Within DFT-r2SCAN, Rb<sub>2</sub>YNpO<sub>6</sub> in Fm-3m is found to have a r2SCAN E<sub>g</sub> w/o SOC of 1.38 eV.